Simulation summary

compound & space group & system & functional & remark & result \\
\hline
TlAgGeF$_{6}$ & F-43m & - & PET-MAD-S 1.6 (machine-learned potential) & - & ΔH$_{f}$ -2.25 eV/atom \\
a-In-Zn-Ga-O (cation ratio In:Zn:Ga = 55:39:6) & - & - & r2SCAN+rVV10 & a learned potential made the glass; this method failed its lab check; its conductivities tend to be low & Allen-Feldman thermal conductivity at 100 K 0.453 W m⁻¹ K⁻¹; Allen-Feldman thermal conductivity at 150 K 0.583 W m⁻¹ K⁻¹; Allen-Feldman thermal conductivity at 200 K 0.671 W m⁻¹ K⁻¹; Allen-Feldman thermal conductivity at 250 K 0.730 W m⁻¹ K⁻¹; Allen-Feldman thermal conductivity at 400 K 0.818 W m⁻¹ K⁻¹; Allen-Feldman thermal conductivity at 500 K 0.843 W m⁻¹ K⁻¹ \\
CrNi3Pt12 & P4/mmm & - & r²SCAN & - & density of electronic states at ε$_{F}$ 1.29 per eV per atom \\
AgBi(SeO4)2 & I-4 & - & r²SCAN & - & band gap pressure coefficient 16.2 meV/GPa; calculated volume deformation potential of the band gap a$_{V}$ -1.59 eV; calculated change in the smallest direct energy gap per unit volumetric strain -1.38 eV; hydrostatic bulk modulus 98.4 GPa \\
Cd$_{2}$HgO$_{3}$ & R-3m & N$_\text{O}$ defect & r2SCAN, against HSE06's band edges & - & donor ionization energy ΔE$_{D}$ from the conduction band edge 0.53 eV; energy separation between the deepest defect level and the nearest band edge 0.53 eV \\
PaK$_{3}$S$_{8}$ & I-42m & - & HSE & - & calculated bandgap energy 2.65 eV \\
MoZrP & P-62m & - & r²SCAN & - & lightness in the CIE L*a*b* color space 78; color coordinate a* -2; b* 2; C*$_{ab}$ 2 \\
Pu$_{2}$NiRb$_{3}$O$_{9}$ & P-3m1 & - & r2SCAN+U & - & ΔH$_{f}$ -2.25 eV/atom \\
SrBa$_{2}$Sb$_{2}$(100) slab & P2$_{1}$/c & Ba-terminated, with Sb beneath, from the bulk band edges & HSE & - & surface electron affinity 1.90 eV \\
NiNbSi & P6$_{3}$mc & - & r²SCAN & - & ΔH$_{f}$ -0.58 eV/atom \\
Pb3ZnTa2O9 & Cm & - & r²SCAN & - & ρ 9.59 g/cm3; E$_{hull}$ (compound itself excluded from the hull) 38 meV atom⁻¹; cohesive energy per atom 5.61 eV/atom \\
Cu$_{13}$La(111) slab & Fm-3c & terminated by 3 Cu, with Cu beneath & r²SCAN & - & electron work function 4.33 eV \\
ordered Mg$_{0.75}$Hg$_{0.25}$S & P-43m & - & AMSET without the carriers' screening of phonons (r2SCAN's bands fitted to HSE06's, with spin-orbit coupling) & - & POP share of the total electron scattering rate at 900 K (pure crystal) 96 %; thermoelectric power factor (PF) anisotropy ratio, best/worst axis, with electron doping optimised for the best axis (AMSET, T = 900 K) 1.0; peak n-type thermoelectric power factor S²σ at 900 K along the most favorable axis, from AMSET 3.1 μW/(cm K²); σ (AMSET, n$_{e}$ = 10¹⁹ cm⁻³, T = 900 K) 33 S/cm; μ$_{e}$ (n = 10¹⁹ cm⁻³, 900 K, AMSET) 21 cm² V⁻¹ s⁻¹ \\
Ta$_{3}$GeC & Cmcm & - & Ziman's formula (on r2SCAN's electron-phonon coupling, with PBEsol's spin-orbit correction) & - & relative increase in electron-phonon resistivity with temperature at 300 K in r²SCAN (spin-orbit correction included, if any) 0.384 % per K \\
AuPd & P-3m1 & 3 + 3 superlattice & EAM (force field) & - & volume 16.1 Å3/atom \\
Zn$_{2}$Co$_{3}$Ti & P4/mmm & - & HSEsol & - & N(E) within ~0.2 eV of E$_{F}$ 0.329 states/eV per atom \\
ordered Zr$_{0.75}$Ti$_{0.25}$Zn & P4/mmm & - & r²SCAN & - & net magnetization 0.00 μ_B/atom \\
PaCrO$_{5}$ & C2 & - & r²SCAN & - & electron band mass 5.20 m0 \\
Rh$_{3}$Na$_{2}$O$_{6}$ & C2/m & - & HSE & - & maximum absolute site-projected moment within Rh spheres 0.36 μB \\
MoTaCa$_{2}$O$_{6}$ & C2/m & - & r2SCAN+U and HSE06 & - & highest polar longitudinal optical phonon frequency 766 cm⁻¹ \\
Cu2ZnBr4 & P-42m & at 4.5 GPa & PBEsol+D3(BJ)-ATM & - & lowest optical phonon frequency at Γ (imaginary shown as negative) 40.08 cm⁻¹ \\
SnPdSrSb & Cmcm & - & r2SCAN+rVV10 & - & D(E$_{F}$) with spin-orbit interaction 0.44 per eV per atom \\
Co$_{3}$ZnO$_{7}$ & R-3 & - & r2SCAN+U & - & volume 10.2 Å3/atom \\
KPrCr2O8 & P-3m1 & - & r²SCAN & - & in-plane electron effective mass m*$_{ab}$ 1.7 m0; electron mass parallel to the c-axis 23 m0 \\
Pu$_{3}$Mn$_{2}$N$_{6}$ & I4/mmm & - & r²SCAN & - & net magnetization 0.10 μ_B/atom \\
ZrSrP$_{2}$(10-11) slab & R-3m & terminated by half a plane of Sr, with P beneath & r²SCAN & - & electron work function 2.98 eV \\
Ag$_{12}$Ba$_{2}$Sb$_{7}$ & P-3 & - & r²SCAN & - & ΔH$_{f}$ -0.22 eV/atom \\
Pd$_{2}$PtSc & P4/mmm & - & HISS & without LO-TO splitting & maximum zone-center phonon frequency (no LO-TO splitting) 208 cm⁻¹ \\
TbOI & P4/nmm & - & HSE & 4f levels left out & calculated bandgap energy 4.50 eV \\
PdCoFe$_{2}$ & P4/mmm & - & GGA-PBEsol & - & incompressibility 202 GPa \\
GaS on Cu2WS4 & - & - & HSE06 with r2SCAN's spin-orbit shift & - & calculated band gap E$_{g}$ of Cu$_{2}$WS$_{4}$ 2.48 eV; calculated band gap E$_{g}$ of GaS 3.30 eV \\
BiCaBO$_{4}$ & C2/m & - & PBEsol+D3 & - & volume 12.2 Å3/atom \\